Compound; Symmetry; Method; Result
Hf5S3Se7; P3m1; rev-vdW-DF2; "conventional cell volume 361.9 Å³; number of formula units Z 1"
DyFe2Si2; I4/mmm; PET-OMat-S (machine-learned potential); volume of the conventional unit cell (10 atoms) 148.6 Å³
GeSc2S2Te2; I-4m2; r²SCAN; "cell volume V (Z = 2) 353.3 Å³; volume per atom 25.23 Å³"
SnGeO4; Pmn21; rigid-ion Morse (force field); "conventional cell volume 127.7 Å³; number of formula units Z 2"
Ta4AlC3; P63/mmc; r²SCAN; cell volume V (Z = 2) 203.4 Å³
RbLiZnS2; I-4m2; PBEsol+D3; "unit cell volume 206.0 Å³; number of formula units Z 2"
Tl3CrBrCl4; P4/mbm; r2SCAN+U+rVV10; volume of the conventional unit cell (Z = 2) 517.9 Å³
silver(I) fluoride; P63/mmc; LAK; "unit-cell volume 60.54 Å³; number of atoms in the cell 4"
Pd3Zn2O8; C2/m; MACE-MPA-0 (machine-learned potential); conventional cell volume (Z = 2) 305.9 Å³
BeHg3S4; P-43m; GGA-PBEsol; "unit cell volume (8 atoms) 176.4 Å³; volume per atom 22.06 Å³"
NbZrS2Te2; Cm; r2SCAN+D3(BJ); "cell volume V 299.9 Å³; number of formula units Z 2; volume per atom 24.99 Å³"
In2AlGaP2Sb2; Cm; r²SCAN; "cell volume 434.7 Å³; number of atoms in the cell 16; volume per atom 27.17 Å³"
CdZn2Se3; Imm2; PET-MAD-S 1.6+D3(BJ) (machine-learned potential); "conventional cell volume 289.9 Å³; number of formula units Z 2"
Ag5Cu2; I4/mmm; HSE; "cell volume 225.6 Å³; number of formula units Z 2"
Pb6STe5; C2/m; HSE; "cell volume V (24 atoms) 794.4 Å³; volume per atom 33.10 Å³"
Cs2HgNpCl6; Pmmn; r2SCAN+rVV10; "unit cell volume 790.6 Å³; number of atoms in the cell 20"
CsGa3F8; P4/nmm; r2SCAN+rVV10; "volume of the conventional unit cell 354.0 Å³; number of formula units Z 2"
C18H14O; P-1; r2SCAN+rVV10; "volume of the conventional unit cell (Z = 2) 590.0 Å³; volume per atom 8.940 Å³"
indium disilicate; C2/m; HSE; unit cell volume (22 atoms) 263.6 Å³
Y3Ru2; I4/mmm; r2SCAN+rVV10; conventional cell volume (10 atoms) 224.6 Å³
Ir3Cu; R-3m; DFT-LDA; "unit-cell volume (hexagonal axes) 159.1 Å³; number of atoms in the cell 12"
IrRh2Al3; C2/m; PET-OMat-S (machine-learned potential); "cell volume 325.9 Å³; number of atoms in the cell 24"
Sc3As2S; P-3m1; DFT-LDA; "volume of the unit cell 110.0 Å³; number of formula units Z 1"
V2TaNbO8; C2/m; GGA-PBE; "unit cell volume 269.2 Å³; number of formula units Z 2"
Cs2SCl6; Fm-3m; GGA-PBEsol; "cell volume V 1048 Å³; number of formula units Z 4"
Sc2NiGa5; I4/mmm; r²SCAN; "unit cell volume 255.4 Å³; number of atoms in the cell 16"
PtPd2; Immm; PET-OMat-S (machine-learned potential); "conventional cell volume 92.06 Å³; number of atoms in the cell 6"
Ag4Zn4Sn3O12; R3m; r²SCAN; "volume of the conventional unit cell (hexagonal axes) 945.3 Å³; number of formula units Z 3; volume per atom 13.70 Å³"
TiCuZn; P4mm; r2SCAN+rVV10; "cell volume V 82.80 Å³; number of formula units Z 2"
BaSr2Pd2; Cmc21; r²SCAN; "cell volume 689.5 Å³; number of atoms in the cell 20; volume per atom 34.48 Å³"
CsCl-type rhodium aluminide; -; GGA-PBEsol; "volume of the conventional unit cell 26.27 Å³; number of atoms in the cell 2"
In6AlGaSe6S2; P1; r2SCAN+D3(BJ); cell volume V (16 atoms) 440.4 Å³